First-principles data

When Au₃NbSe₄ in P4̄3m, no. 215 is calculated with PET-MAD-S 1.6 (machine-learned potential), the polycrystalline shear modulus in the Voigt-Reuss-Hill approximation is 20.77 GPa, the Hill-averaged Young's modulus is 53.88 GPa, the C11 is 97.51 GPa, the C12 is 17.61 GPa, the C44 is 12.97 GPa and the ν_VRH is 0.297.
We ran PET-OMAD-S (machine-learned potential) on HfNbCN in P4/mmm and found that its polycrystalline shear modulus in the Voigt-Reuss-Hill approximation is 155.8 GPa, its Hill-averaged Young's modulus is 389.4 GPa, its C11 is 492.6 GPa, its C12 is 210.5 GPa, its C13 is 100.8 GPa and its C33 is 529.8 GPa.
We ran MACE-MPA-0 (machine-learned potential) on Nb₄MoC₂N₃ in P6̄m2, no. 187 and found that its polycrystalline shear modulus in the Voigt-Reuss-Hill approximation is 141.3 GPa, its Hill-averaged Young's modulus is 378.2 GPa, its C11 is 608.8 GPa, its C12 is 271.9 GPa, its C13 is 262.1 GPa and its C33 is 691.5 GPa.
We ran PET-OMAD-S (machine-learned potential) on Na₃LiBr₄ in Pm3̄m, no. 221 and found that its polycrystalline shear modulus in the Voigt-Reuss-Hill approximation is 13.33 GPa, its Hill-averaged Young's modulus is 33.26 GPa, its highest zone-center phonon frequency of the computed cell is 167.0 1/cm, its ν_VRH is 0.248, its speed of sound (longitudinal, polycrystalline) is 3.459 km s⁻¹ and its shear sound speed (polycrystalline) is 2.003 km s⁻¹.
We ran MACE-MPA-0 (machine-learned potential) on Cu₂PdZn₃ in P4/mmm, no. 123 (remark: doubtful: the cell is unstable against strain in DFT) and found that its polycrystalline shear modulus in the Voigt-Reuss-Hill approximation is 32.98 GPa, its Hill-averaged Young's modulus is 90.40 GPa, its C11 is 125.1 GPa, its C12 is 113.5 GPa, its C13 is 108.9 GPa and its C33 is 133.3 GPa.
When CdBe₅S₅Se in P3m1, no. 156 is calculated with PET-OMAD-S (machine-learned potential), the polycrystalline shear modulus in the Voigt-Reuss-Hill approximation is 44.57 GPa, the Hill-averaged Young's modulus is 112.9 GPa, the C11 is 138.4 GPa, the C12 is 48.70 GPa, the C13 is 41.53 GPa and the C33 is 190.0 GPa.
We ran PET-MAD-S 1.6 (machine-learned potential) on Ag₂Cu₃Al₂ in C2/m, no. 12 and found that its polycrystalline shear modulus in the Voigt-Reuss-Hill approximation is 42.34 GPa, its Hill-averaged Young's modulus is 113.2 GPa, its ν_VRH is 0.336, its speed of sound (longitudinal, polycrystalline) is 4.674 km s⁻¹, its shear sound speed (polycrystalline) is 2.321 km s⁻¹ and its elastic-constant Debye temperature TD is 322.6 K.
We ran EAM (force field) on WNiPt₃ in Cm, no. 8 and found that its polycrystalline shear modulus in the Voigt-Reuss-Hill approximation is 45.52 GPa, its Hill-averaged Young's modulus is 128.2 GPa, its highest zone-center phonon frequency of the computed cell is 202.7 1/cm, its ν_VRH is 0.409, its speed of sound (longitudinal, polycrystalline) is 3.961 km s⁻¹ and its shear sound speed (polycrystalline) is 1.556 km s⁻¹.
We ran PET-MAD-S 1.6 (machine-learned potential) on Pd5Ga in P-62m and found that its polycrystalline shear modulus in the Voigt-Reuss-Hill approximation is 26.04 GPa, its Hill-averaged Young's modulus is 74.08 GPa, its C11 is 197.1 GPa, its C12 is 153.9 GPa, its C13 is 122.6 GPa and its C33 is 235.3 GPa.
When Zr₄C₂TeSe in P6̄m2, no. 187 is calculated with SevenNet-l3i5 (machine-learned potential), the polycrystalline shear modulus in the Voigt-Reuss-Hill approximation is 60.53 GPa, the Hill-averaged Young's modulus is 160.4 GPa, the C11 is 226.7 GPa, the C12 is 100.1 GPa, the C13 is 123.3 GPa and the C33 is 233.4 GPa.
When TiTa₂W₃ in P3̄m1, no. 164 is calculated with EAM (force field), the polycrystalline shear modulus in the Voigt-Reuss-Hill approximation is 94.72 GPa, the Hill-averaged Young's modulus is 247.2 GPa, the C11 is 356.9 GPa, the C12 is 151.9 GPa, the C13 is 131.8 GPa and the C33 is 354.2 GPa.
When SrMgCu2 in P4/mmm is calculated with PET-OMat-S (machine-learned potential), the polycrystalline shear modulus in the Voigt-Reuss-Hill approximation is 22.87 GPa, the Hill-averaged Young's modulus is 58.26 GPa, the C11 is 60.90 GPa, the C12 is 37.28 GPa, the C13 is 22.03 GPa and the C33 is 106.3 GPa.
We ran MACE-MPA-0 (machine-learned potential) on half-Heusler NbIrGe in F-43m and found that its polycrystalline shear modulus in the Voigt-Reuss-Hill approximation is 57.45 GPa, its Hill-averaged Young's modulus is 156.0 GPa, its C11 is 244.5 GPa, its C12 is 151.3 GPa, its C44 is 66.07 GPa and its ν_VRH is 0.357.
When Sr₂V₂O₇ in C2/m, no. 12 is calculated with CHGNet 0.3.0 (machine-learned potential), the polycrystalline shear modulus in the Voigt-Reuss-Hill approximation is 17.62 GPa, the Hill-averaged Young's modulus is 47.57 GPa, the ν_VRH is 0.350, the speed of sound (longitudinal, polycrystalline) is 4.740 km s⁻¹, the shear sound speed (polycrystalline) is 2.278 km s⁻¹ and the elastic-constant Debye temperature TD is 294.9 K.
We ran PET-OMat-S (machine-learned potential) on VZr3Ti2N6 in P-3m1 and found that its polycrystalline shear modulus in the Voigt-Reuss-Hill approximation is 132.2 GPa, its Hill-averaged Young's modulus is 335.7 GPa, its C11 is 395.9 GPa, its C12 is 146.1 GPa, its C13 is 174.6 GPa and its C33 is 401.5 GPa.
When Ta₂NbAsP₂ in Cc, no. 9 is calculated with GGA-PBEsol, the polycrystalline shear modulus in the Voigt-Reuss-Hill approximation is 115.8 GPa, the Hill-averaged Young's modulus is 292.1 GPa, the highest zone-center phonon frequency of the computed cell is 409.1 1/cm, the ΔH_mix relative to Nb₃AsP₂ (Fdd2) and Ta₃AsP₂ (Fdd2) is -1.346 meV atom⁻¹, the ν_VRH is 0.261 and the speed of sound (longitudinal, polycrystalline) is 5.917 km s⁻¹.
We ran MACE-MPA-0+D3(BJ) (machine-learned potential) on Ca₂Li₂HfSe₅ in C2/m, no. 12 and found that its polycrystalline shear modulus in the Voigt-Reuss-Hill approximation is 29.08 GPa, its Hill-averaged Young's modulus is 72.84 GPa, its highest zone-center phonon frequency of the computed cell is 450.9 1/cm, its ν_VRH is 0.252, its speed of sound (longitudinal, polycrystalline) is 4.163 km s⁻¹ and its shear sound speed (polycrystalline) is 2.396 km s⁻¹.
We ran SevenNet-l3i5 (machine-learned potential) on CsPbInBr₄Cl₂ in C2, no. 5 and found that its polycrystalline shear modulus in the Voigt-Reuss-Hill approximation is 3.74 GPa, its Hill-averaged Young's modulus is 9.84 GPa, its highest zone-center phonon frequency of the computed cell is 200.6 1/cm, its ΔH_mix relative to CsPbInCl₆ (P312) and CsPbInBr₆ (P312) is 1.101 meV atom⁻¹, its ν_VRH is 0.315 and its speed of sound (longitudinal, polycrystalline) is 1.943 km s⁻¹.
When GaSeS in Pmna is calculated with PET-OMat-S (machine-learned potential), the polycrystalline shear modulus in the Voigt-Reuss-Hill approximation is 14.81 GPa, the Hill-averaged Young's modulus is 36.86 GPa, the ν_VRH is 0.245, the speed of sound (longitudinal, polycrystalline) is 3.319 km s⁻¹, the shear sound speed (polycrystalline) is 1.930 km s⁻¹ and the elastic-constant Debye temperature TD is 217.5 K.
We ran PET-OMat-S (machine-learned potential) on Ba₄SbTe₂I in Cmme, no. 67 and found that its polycrystalline shear modulus in the Voigt-Reuss-Hill approximation is 13.91 GPa, its Hill-averaged Young's modulus is 35.19 GPa, its highest zone-center phonon frequency of the computed cell is 107.8 1/cm, its ΔE relative to the I4/mmm configuration is 14.43 meV atom⁻¹, its ν_VRH is 0.265 and its speed of sound (longitudinal, polycrystalline) is 3.000 km s⁻¹.
We ran rVV10 on RaAl₂Br₆ in R3, no. 146 and found that its polycrystalline shear modulus in the Voigt-Reuss-Hill approximation is 3.20 GPa, its Hill-averaged Young's modulus is 8.75 GPa, its C11 is 16.02 GPa, its C12 is 9.33 GPa and its C13 is 6.54 GPa.
We ran PET-MAD-S 1.6 (machine-learned potential) on stannite Ag2CdGeSe4 in I-42m and found that its polycrystalline shear modulus in the Voigt-Reuss-Hill approximation is 13.79 GPa, its Hill-averaged Young's modulus is 37.82 GPa, its C11 is 59.59 GPa, its C12 is 43.69 GPa, its C13 is 43.26 GPa and its C33 is 61.89 GPa.
When Na₂Li₂SrP₂ in R3̄m, no. 166 is calculated with PET-OMAD-S (machine-learned potential), the polycrystalline shear modulus in the Voigt-Reuss-Hill approximation is 27.69 GPa, the Hill-averaged Young's modulus is 65.66 GPa, the C11 is 83.17 GPa, the C12 is 16.16 GPa, the C13 is 17.88 GPa and the C33 is 50.49 GPa.
When Sn₅Pb₃O₁₂ in P1, no. 1 is calculated with MACE-MPA-0 (machine-learned potential), the polycrystalline shear modulus in the Voigt-Reuss-Hill approximation is 32.08 GPa, the Hill-averaged Young's modulus is 82.60 GPa, the highest zone-center phonon frequency of the computed cell is 557.5 1/cm, the ΔH_mix relative to Pb₂O₃ (P21/c) and Sn₂O₃ (P21/c) is 40.26 meV atom⁻¹, the ν_VRH is 0.287 and the speed of sound (longitudinal, polycrystalline) is 3.775 km s⁻¹.
When K₂WO₂F₄ in C2/m, no. 12 is calculated with PET-MAD-S 1.6 (machine-learned potential), the polycrystalline shear modulus in the Voigt-Reuss-Hill approximation is 15.37 GPa, the Hill-averaged Young's modulus is 39.88 GPa, the highest zone-center phonon frequency of the computed cell is 879.0 1/cm, the ν_VRH is 0.297, the speed of sound (longitudinal, polycrystalline) is 3.430 km s⁻¹ and the shear sound speed (polycrystalline) is 1.842 km s⁻¹.
We ran MACE-MPA-0 (machine-learned potential) on Zr₂TiNi in P4mm, no. 99 and found that its polycrystalline shear modulus in the Voigt-Reuss-Hill approximation is 30.22 GPa, its Hill-averaged Young's modulus is 82.81 GPa, its C11 is 159.5 GPa, its C12 is 70.75 GPa, its C13 is 92.25 GPa and its C33 is 128.2 GPa.
We ran PET-OMAD-S+D3(BJ) (machine-learned potential) on ZrSn₄S₁₀ in C2/m, no. 12 and found that its polycrystalline shear modulus in the Voigt-Reuss-Hill approximation is 25.95 GPa, its Hill-averaged Young's modulus is 64.93 GPa and its ν_VRH is 0.251.
When Sr₂CdSn₃ in Cm, no. 8 is calculated with MACE-MPA-0 (machine-learned potential), the polycrystalline shear modulus in the Voigt-Reuss-Hill approximation is 12.74 GPa, the Hill-averaged Young's modulus is 33.82 GPa, the ν_VRH is 0.327, the speed of sound (longitudinal, polycrystalline) is 2.931 km s⁻¹, the shear sound speed (polycrystalline) is 1.487 km s⁻¹ and the elastic-constant Debye temperature TD is 158.1 K.
When BaAs₂Sb in C2/m, no. 12 is calculated with PET-OMAD-S (machine-learned potential), the polycrystalline shear modulus in the Voigt-Reuss-Hill approximation is 12.94 GPa, the Hill-averaged Young's modulus is 34.26 GPa, the ν_VRH is 0.324, the speed of sound (longitudinal, polycrystalline) is 2.949 km s⁻¹, the shear sound speed (polycrystalline) is 1.505 km s⁻¹ and the elastic-constant Debye temperature TD is 162.1 K.
When Ca₄Ag in I4/m, no. 87 is calculated with PET-OMAD-S (machine-learned potential), the polycrystalline shear modulus in the Voigt-Reuss-Hill approximation is 12.36 GPa, the Hill-averaged Young's modulus is 31.42 GPa, the C11 is 34.02 GPa, the C12 is 14.91 GPa, the C13 is 16.01 GPa and the C33 is 46.10 GPa.
When Y₂SeO₆ in I4̄2m, no. 121 is calculated with MACE-MPA-0 (machine-learned potential), the polycrystalline shear modulus in the Voigt-Reuss-Hill approximation is 19.92 GPa, the Hill-averaged Young's modulus is 56.87 GPa, the C11 is 166.3 GPa, the C12 is 111.6 GPa, the C13 is 102.8 GPa and the C33 is 216.6 GPa.
When Sr₃CaZn₂N₃Cl₃ in Cm, no. 8 is calculated with GGA-PBEsol, the polycrystalline shear modulus in the Voigt-Reuss-Hill approximation is 27.08 GPa, the Hill-averaged Young's modulus is 68.77 GPa, the highest zone-center phonon frequency of the computed cell is 455.5 1/cm, the ΔH_mix relative to SrCaNCl (R3m) and SrZnNCl (R3m) is -46.59 meV atom⁻¹, the ν_VRH is 0.270 and the speed of sound (longitudinal, polycrystalline) is 4.498 km s⁻¹.